{"formula": "SrMnC₂O₆", "sg": "R3̄, no. 148", "xc": "r²SCAN+U shifted to the HSE06 gap", "lowest photon energy with direct absorption coefficient α_dir ≥ 1 μm⁻¹ [eV]": 5.66, "calculated optical absorption onset relative to Eg [eV]": 0.21, "lowest photon energy with direct absorption coefficient α_dir ≥ 10 μm⁻¹ [eV]": 5.96, "linear absorption coefficient (direct transitions, 589 nm) [per μm]": 0.00, "ideal solar cell efficiency for a 0.5 μm thick absorber with direct absorption only [%]": 0.0}
{"formula": "Co2As", "sg": "Fm-3m", "xc": "r2SCAN", "interband ε2 at 3 eV": 14, "interband ε2 at 5 eV": 5.8}
{"formula": "KEuSe₂O₈", "sg": "P1̄, no. 2", "xc": "r2SCAN", "spin splitting between the valence band edges [eV]": 0.09, "opposite-spin conduction band edge above the CBM [eV]": 3.90}
{"formula": "SnSr₄O₆", "sg": "R3̄c, no. 167", "xc": "r2SCAN", "298 K rms displacement ⟨u_c²⟩^(1/2) of strontium atoms [Å]": 0.079, "√⟨u_⊥c²⟩ of Sr at 298 K [Å]": 0.085, "298 K rms displacement ⟨u_c²⟩^(1/2) of tin atoms [Å]": 0.056, "√⟨u_⊥c²⟩ of Sn at 298 K [Å]": 0.063, "298 K rms displacement ⟨u_c²⟩^(1/2) of oxygen atoms [Å]": 0.082, "√⟨u_⊥c²⟩ of O at 298 K [Å]": 0.092}
{"formula": "C₁₀H₈N₂O₂", "sg": "Pc, no. 7", "xc": "HSE06", "calculated electronic band gap [eV]": 4.07}
{"formula": "zinc-blende InSb", "sg": "F-43m", "case": "+2.4% uniaxial strain along [110]", "xc": "HSE06", "remark": "doubtful: the gap is so narrow that the bands may be crossed or inverted", "calculated electronic band gap [eV]": 0.09, "measured": "unstrained InSb (sphalerite, F-43m): band gap = 0.17 eV (300 K, direct)"}
{"formula": "Ni₄Co₄Fe", "sg": "I4/mmm, no. 139", "xc": "r2SCAN", "electric field gradient (EFG) Vzz at iron nuclei [×10²¹ V/m²]": -1.24, "electric field gradient asymmetry η at the iron nucleus": 0.00, "electric field gradient (EFG) Vzz at cobalt nuclei [×10²¹ V/m²]": -1.36, "electric field gradient asymmetry η at the cobalt nucleus": 0.62, "Co NQCC (absolute value) [MHz]": 13.8, "max. NQR freq. (Co) [MHz]": 2.84}
{"formula": "(111)-oriented PtMn₃ surface", "sg": "P4̄m2, no. 115", "case": "PtMn3 termination above PtMn3", "xc": "r2SCAN", "out-of-plane displacement of outer manganese atoms (positive away from the slab centre) [Å]": 0.04, "out-of-plane displacement of outer platinum atoms (positive away from the slab centre) [Å]": -0.10}
{"formula": "Ni₂O₇S", "sg": "Pmn2₁, no. 31", "xc": "r²SCAN+U", "occupation n_3d per Ni atom": 8.2, "centroid of the occupied Ni 3d PDOS (E_VBM = 0) [eV]": -3.25, "occupation n_3p per S atom": 1.2, "centroid of the occupied S 3p PDOS (E_VBM = 0) [eV]": -6.55, "occupation n_2p per O atom": 4.7, "centroid of the occupied O 2p PDOS (E_VBM = 0) [eV]": -3.75}
{"formula": "Na₂CoPO₄F", "sg": "P6₃/m, no. 176", "xc": "r²SCAN+U", "TN [K]": 9.6, "T_ord (mean field) [K]": 14, "Weiss temperature [K]": -14, "width of the magnon spectrum [meV]": 2.5, "maximum magnon velocity [km/s]": 1.4}
{"formula": "GaAgPt₂", "sg": "P4/mmm, no. 123", "xc": "r2SCAN", "DOS at EF with SOC [per eV per atom]": 0.22}
{"formula": "BaLaCuTe3", "sg": "Pnma", "xc": "HSE06", "calculated electronic band gap [eV]": 1.37}